With a thermal average over PBEsol's bands (fitted to HSE06's), we obtain for rhombohedral lithium scandate (R-3m) (carriers: electrons) an electron conductivity mass m*$_c$ from the HSE06 band structure of 0.980 m_0.

Calculations on Ni4PdPt3 (P4mm) with r²SCAN (remark: metallic, and in good metals electrons carry most of the heat) yield a Pugh's ductility index (B/G) of 2.42, a longitudinal acoustic velocity of 4.86 km/s, a speed of sound (transverse waves) of 2.51 km/s, an average speed of sound of 2.81 km/s, a Debye temperature (Θ$_D$) of 355 K and a glass limit of κ$_{lat}$ of 0.99 W m-1 K-1.

Calculations on tetragonal intermetallic Ba$_2$Bi (I4/mmm) with r²SCAN yield an ω$_p$ of 1.8 eV, a Fermi velocity v$_F$ (rms) of 0.37 ×10⁶ m/s, a N(E$_F$) for both spins of 0.41 per eV per atom, an electron-phonon coupling parameter λ$_{ep}$ of 0.35, a transport EPC parameter of 0.40 and a phonon energy at which the cumulative transport electron-phonon coupling reaches half its total of 5.2 meV.

With r²SCAN, we obtain for ZnGeO3 (Pmma) a formation energy per atom of -1.69 eV per atom.